With rev-vdW-DF2, we obtain for boron arsenide (space group Fmm2) a cell volume V of 152.4 Å³ and a number of atoms in the cell of 8.

Calculations on MnNi2Te3 (space group Pmmn) with r2SCAN+rVV10 yield a cell volume V (Z = 2) of 270.2 Å³.

With MACE-MPA-0 (machine-learned potential), we obtain for Al12CuNi (space group R-3) a unit cell volume (hexagonal axes, Z = 3) of 644.8 Å³ and a volume per atom of 15.35 Å³.

With PET-OMat-S (machine-learned potential), we obtain for BaIn4As2 (space group C2/m) a unit cell volume (14 atoms) of 411.5 Å³ and a volume per atom of 29.39 Å³.

With r2SCAN meta-GGA, we obtain for In4GaAs5 (space group Cm) a cell volume V of 547.6 Å³ and a number of atoms in the cell of 20.

With r2SCAN meta-GGA, we obtain for FeMg3O4 (space group Pm-3m) (remark: not the ground state) a volume of the unit cell (Z = 1) of 75.79 Å³.

With r2SCAN+rVV10, we obtain for Sn3Te4 (space group R-3m) a unit cell volume (hexagonal axes, Z = 3) of 670.5 Å³.

With r2SCAN+U, we obtain for Ba2CrHfO6 (space group I4/mmm) a volume of the unit cell (Z = 2) of 264.2 Å³.

With HSE06 hybrid DFT, we obtain for Ca2Bi2Se5 (space group P-3m1) a conventional cell volume of 262.7 Å³ and a number of formula units Z of 1.

Calculations on As3Ca2Cr (space group P-1) with DFT (PBEsol) yield a conventional cell volume of 258.3 Å³ and a number of formula units Z of 2.

Calculations on rutile MnF2 (space group P42/mnm) with r2SCAN+U, at 300 K with vibrations yield a cell volume (6 atoms) of 79.86 Å³.

With r2SCAN meta-GGA, we obtain for H4Na3Rh (space group I4/mmm) a cell volume V (Z = 2) of 190.4 Å³.

With GFN1-xTB (tight binding), we obtain for C3Ge2 (space group Cm) a unit-cell volume of 220.5 Å³ and a number of atoms in the cell of 20.

Calculations on BiCl6CuK2 (space group Fm-3m) with MACE-MPA-0+D3(BJ) (machine-learned potential) yield a unit cell volume (Z = 4) of 1115 Å³.

With rVV10, we obtain for SbAs3S2Se4 (space group Cm) a volume of the unit cell of 487.5 Å³, a number of formula units Z of 2 and a volume per atom of 24.37 Å³.

With r2SCAN meta-GGA, we obtain for CoCuNi6 (space group P4/mmm) a unit-cell volume of 85.04 Å³ and a number of atoms in the cell of 8.

With r2SCAN+rVV10, we obtain for CdI3Li (space group C2/m) a unit cell volume (Z = 4) of 732.0 Å³.

With SevenNet-0+D3(BJ) (machine-learned potential), we obtain for SbGaAlN3 (space group Cc) a unit cell volume of 310.2 Å³ and a number of atoms in the cell of 24.

With r2SCAN meta-GGA, we obtain for B2BaHfO6 (space group R-3c) a volume of the unit cell (hexagonal axes, Z = 6) of 781.2 Å³.

With r2SCAN meta-GGA, we obtain for Li3NbS4 (space group P-43m) a cell volume of 223.1 Å³, a number of atoms in the cell of 8 and a volume per atom of 27.89 Å³.

With DFT (PBEsol), we obtain for MoO6V3 (space group R3) a cell volume V (hexagonal axes) of 290.2 Å³, a number of formula units Z of 3 and a volume per atom of 9.675 Å³.

With r2SCAN meta-GGA, we obtain for Mg2Y2Au2AgZn (space group P-4m2) a cell volume V of 162.9 Å³ and a number of atoms in the cell of 8.

With HSE06 hybrid DFT, we obtain for IO6RhSr (space group P312) a unit-cell volume of 125.5 Å³, a number of atoms in the cell of 9 and a volume per atom of 13.94 Å³.

With DFT (PBEsol), we obtain for AgBaO2 (space group P4/mmm) a unit cell volume of 65.12 Å³ and a number of formula units Z of 1.